First-principles data

monoclinic LaCo2Zn2 (C2/m, #12) | r²SCAN | mean Bader basin volume V_Bader of La 23.2 Å³ | mean Bader basin volume V_Bader of Co 15.5 Å³ | mean Bader basin volume V_Bader of Zn 18.9 Å³
orthorhombic LaRhSi2 (Cmcm, #63) | r²SCAN | SC gap 0.66 meV | relative spread of SC gap values 31 % | London length λ_L 56 nm | SC coherence length (ξ) 110 nm | phonon-enhanced Sommerfeld coefficient 7.4 mJ/(K² mol of formula units) | spin-summed density of states at the Fermi energy 0.46 per eV per atom
xenotime-type scandium orthoarsenate, chlorine dopant on an oxygen site, at the allowed chemical potentials that minimize its formation energy | r2SCAN with HSE06 band edges | E_f(q = +1, E_F = E_VBM) -0.30 eV | E_f(q = 0, E_F = E_VBM) 3.44 eV | E_f(q = -1, E_F = E_VBM) 6.55 eV
rhombohedral NaHg6F12 (R-3, #148) | r²SCAN | mean Bader basin volume V_Bader of Na 8.2 Å³ | mean Bader basin volume V_Bader of Hg 19.2 Å³ | mean Bader basin volume V_Bader of F 14.2 Å³
SrCa5Mg6 (Cmmm) | r²SCAN | optical dielectric constant (real part, 633 nm) -5.7 | dielectric loss factor ε″ at 633 nm wavelength 9.6
Rb4BiPu3Se8 (R-3m) | r2SCAN+rVV10 | m_e* in the ab plane 14 m0
Sr4CuRh2O9 (C2) | r²SCAN | Rh–O nearest-neighbor distance 1.89 Å | Cu–O nearest-neighbor distance 1.92 Å | Sr–O nearest-neighbor distance 2.43 Å
orthorhombic Zr4IrC2 (Cmcm, #63) | r²SCAN | unscreened Drude plasma frequency ħω_p 2.86 eV | minimum principal-axis bare plasma energy ħω_p,min 1.85 eV | lowest volume plasmon energy E_p 18.55 eV | solar absorptance of an opaque sample 45 % | visible transmittance T_vis at a film thickness of 10 nm 32 % | width of the photon-energy range with hyperbolic dispersion 0.00 eV
a-Al0.36Ge0.3Zr0.19La0.15O1.745 | r2SCAN+rVV10 (remark: a learned potential made the glass; this method failed its lab check; its conductivities tend to be low) | 100 K thermal conductivity by the Allen-Feldman (AF) method 0.415 W/mK | 150 K thermal conductivity by the Allen-Feldman (AF) method 0.582 W/mK | 200 K thermal conductivity by the Allen-Feldman (AF) method 0.701 W/mK | 250 K thermal conductivity by the Allen-Feldman (AF) method 0.787 W/mK | 400 K thermal conductivity by the Allen-Feldman (AF) method 0.929 W/mK | 500 K thermal conductivity by the Allen-Feldman (AF) method 0.974 W/mK
ScCr2C2 (Fddd) | r²SCAN | free-carrier plasma frequency 2.20 eV | Fermi-surface rms average of v_F 2.33 ×10⁵ m/s | ρ_0λ product 26.1 ×10⁻¹⁶ Ω m² | plasma frequency along the direction where it is lowest 1.73 eV | plasma frequency along the direction where it is highest 2.67 eV | resistivity scaling figure of merit ρλ for the best axis 19.7 ×10⁻¹⁶ Ω m²
monoclinic Cd4Se2STe (Pm, #6) | Stillinger-Weber (force field) | lowest ω_opt(Γ) (< 0 if imaginary) 67.51 1/cm
monoclinic C7H5Cl2NS (P2_1/c, #14) | r2SCAN+rVV10 | electron density-of-states effective mass 5.1 m0 | effective density of states for electrons at T = 300 K 2.9e+20 per cm³ | energy separation between the two lowest conduction bands 0.00 eV | hole effective mass m_p* 6.2 m0 | m_h* (DOS) 7.6 m0 | 300 K effective density of valence-band states N_V 5.2e+20 per cm³
Rb3LiPu2S6 (C2/m) | r2SCAN+rVV10 | Pu–S nearest-neighbor distance 2.70 Å | Li–S nearest-neighbor distance 2.79 Å | Rb–S nearest-neighbor distance 3.26 Å
trigonal strontium digermanide, electron transport | HSE06 + SOC | S at carrier concentration 1e+18 cm⁻³ and T = 600 K -33 uV/K | S at carrier concentration 1e+19 cm⁻³ and T = 600 K -34 uV/K | S at carrier concentration 1e+20 cm⁻³ and T = 600 K -40 uV/K | S at carrier concentration 1e+21 cm⁻³ and T = 600 K -50 uV/K
tetragonal TlHf3Te2 (P4/mmm, #123) | r2SCAN+rVV10 | density 10.99 g/cm3 | energy above the lowest-energy combination of other phases 59 meV/atom | E_coh per atom 5.10 eV per atom | DOS(E_F) 0.74 per eV per atom
monoclinic BaZnSn (C2/m, #12) | PET-OMat-S (machine-learned potential) | incompressibility 29 GPa